According to r²SCAN+rVV10, Y5SiSe5 in C2/m has a width of hyperbolic range of 0.18 eV and a mean interband ε2 from 800 to 2500 nm of 1.9.

At the r²SCAN+rVV10 level, a film of Al(111) on Pb-terminated tetragonal perovskite-type PbTiO$_3$(100) shows a spacing of 2.72 Å.

According to r²SCAN with spin–orbit coupling, CsCuO in No. 63 has a valence spin splitting of 0.00 meV, a valence spin splitting coefficient α of 0.00 eV Å, a conduction spin splitting of 0.00 meV and a conduction spin splitting coefficient α of 0.00 eV Å.

According to r2SCAN, Y$_3$IrIn$_5$ in No. 189 has an interband ε2 (0.5 eV) of 41, an interband ε2 (0.75 eV) of 29, an interband ε2 (1 eV) of 23, an interband ε2 (1.25 eV) of 18, an interband ε2 (1.5 eV) of 17 and an interband ε2 (2 eV) of 20.

According to r2SCAN, RbDyW$_2$O$_8$ in No. 164 has a mean electron mass of 1.40 m_e.

At the HSE06 level, PbUF6 in Fm-3m shows a sizes of the largest moments within atomic spheres (U) of 1.67 μB.

At the r2SCAN level, lead replacing aluminum in amorphous zirconium-aluminum-oxygen (18.2 at.% Zr, 18.2 at.% Al and 63.6 at.% O) (avg. over sites) (remark: the same calculation in HSE06 failed its lab check; a learned potential made the glass) shows a transition level above valence band (+1/0) of 1.78 eV, a transition level above valence band (0/-1) of 1.13 eV and a transition level above valence band (+1/-1) of 1.46 eV.

At the r²SCAN+rVV10 level, the LaPb$_3$(100)/HfO$_2$(001) (Pbca) interface shows a shortest distance across of 2.37 Å and an interface dipole of -1.08 eV.

According to r2SCAN, a neutral ruthenium monovacancy in B20 RuGe (μ_Ru at the Ru-rich limit) has a defect formation energy of 0.7 eV.

At the r²SCAN+U shifted to the HSE06 gap level, Rb$_2$NaUCl$_6$ in No. 14 shows a refractive index at long wavelengths of 1.67, an electronic permittivity of 2.78, a refractive index at 589 nm of 1.71, a birefringence at long wavelengths of 0.003, a birefringence at 589 nm of 0.003 and a Abbe number of 19.

According to r2SCAN, Cs$_2$RbPa$_2$O$_7$ in No. 139 has a states at Fermi level with spin-orbit coupling of 0.31 per eV per atom.

According to LDA+SOC, Ba2PdGe in Amm2 has a density of states within about 0.2 eV of the Fermi level of 0.559 states/eV per atom and a mean Fermi velocity of 3.093 10⁵ m/s.

At the r²SCAN+rVV10 level, Tl$_2$PbS$_2$ in No. 164 shows an absorption of a small sphere in water (400 to 700 nm) of 7.1 μm²/μm³ and an absorption of a small sphere in water (700 to 1350 nm) of 0.88 μm²/μm³.

According to r2SCAN, Ca$_3$Mg$_2$In$_2$ in No. 71 has a field gradient Vzz (Mg) of 1.96 ×10²¹ V/m², a field gradient's asymmetry (Mg) of 0.17, a quadrupole coupling size (Mg) of 9.45 MHz, a highest NQR line (Mg) of 2.82 MHz, a field gradient Vzz (In) of 18.9 ×10²¹ V/m² and a field gradient's asymmetry (In) of 0.34.

According to r2SCAN, Al$_8$C$_3$N$_4$ (10$\bar{1}$4) in No. 166 (AlN-terminated, with Al$_2$C beneath) has a surface energy of 1.8 J/m2.

At the r²SCAN+rVV10 level, Sc2InTe4 in Cmcm shows an energy of formation of -1.1 eV/atom.

At the r2SCAN level, K2PO3F in Pnma shows an electrons per atom (filled shells, K 3p) of 6.0, a band centre from the valence band top (filled shells, K 3p) of -11.39 eV, an electrons per atom (filled shells, P 3p) of 1.1, a band centre from the valence band top (filled shells, P 3p) of -4.49 eV, an electrons per atom (filled shells, O 2p) of 5.1 and a band centre from the valence band top (filled shells, O 2p) of -2.14 eV.

At the PET-OMAD-S (machine-learned potential) level, La$_2$CuAuZn$_4$SnGe in No. 38 shows a highest zone-centre vibration of the computed cell of 247.7 cm⁻¹ and an energy of mixing from La2CuAuZn4Ge2 and La2CuAuZn4Sn2 in the Amm2 structure of -0.712 meV/atom.

According to HSE06, NaFe$_2$(SO$_3$)$_2$(OH)·H$_2$O in No. 2 has a theoretical band gap of 3.5 eV.

According to HSE06, SrGeOS in No. 57 has a theoretical least direct gap of 3.23 eV and a theoretical band gap with spin-orbit coupling of 3.05 eV.

According to r²SCAN with spin–orbit coupling, p-type transport in yavapaiite-type BaHf(PO$_4$)$_2$ has a highest power factor over relaxation time (300 K) of 16 ×10¹⁰ W/(m K² s), a highest power factor over relaxation time (600 K) of 25 ×10¹⁰ W/(m K² s) and a highest power factor over relaxation time (900 K) of 28 ×10¹⁰ W/(m K² s).

At the r2SCAN level, MgMoRh$_2$ in No. 123 shows a field gradient Vzz (Mg) of -0.01 ×10²¹ V/m², a field gradient Vzz (Mo) of 0.99 ×10²¹ V/m², a field gradient's asymmetry (Mo) of 0.00, a quadrupole coupling size (Mo) of 0.526 MHz, a highest NQR line (Mo) of 0.158 MHz and a field gradient Vzz (Rh) of 5.35 ×10²¹ V/m².

According to r2SCAN, ScTi$_5$Ga$_6$ in No. 12 has a theoretical band gap of 0.0 eV.

At the r²SCAN+rVV10 level, the 121Sb Mössbauer spectrum of Ba2InSbTe5 in Cmc21 shows an isomer shift against InSb (Sb) of -6.51 mm/s, a quadrupole coupling (Sb) of 4.26 mm/s, a field gradient Vzz (Sb) of -9.72 ×10²¹ V/m² and a field gradient's asymmetry (Sb) of 0.15.

According to r2SCAN, LaGe$_5$ in No. 71 has a resistivity times mean free path along worst axis of 18.2 ×10⁻¹⁶ Ω m².

At the r2SCAN level, Sr2Pt4InAs3 in P-4m2 shows an absorption of a small sphere in water (400 to 700 nm) of 24 μm²/μm³ and an absorption of a small sphere in water (700 to 1350 nm) of 7.4 μm²/μm³.

According to r²SCAN with HSE06 band edges, an interstitial hydrogen atom in BaZn$_3$Sn$_4$O$_{12}$ in No. 204 (at the allowed chemical potentials that minimize its formation energy) has a formation energy with Fermi level at valence band top (charge +1) of -1.90 eV and a formation energy with Fermi level at valence band top (charge 0) of 1.04 eV.

According to HISS+SOC, Ta$_6$CN$_2$ in No. 162 has a theoretical band gap of 0.0 eV.

According to r2SCAN, YAu$_2$Al$_4$ in No. 62 has a mean Bader basin volume (Y) of 15.7 Å³, a mean Bader basin volume (Au) of 35.4 Å³ and a mean Bader basin volume (Al) of 10.2 Å³.

At the r2SCAN level, CuSc2S4 in Fd-3m shows a density of 3.35 g/cm³, an energy above competing phases of 70 meV/atom, a cohesive energy of 4.98 eV/atom and a states at Fermi level of 0.43 per eV per atom.

According to r²SCAN+rVV10, KUS$_2$ in No. 166 has a colour CIELAB (L*) of 36, a colour CIELAB (a*) of 6, a colour CIELAB (b*) of -11 and a colour CIELAB (C*) of 13.

At the r2SCAN level, Sm6Ge2RuS14 in P21 shows a volume of 22 Å³/atom.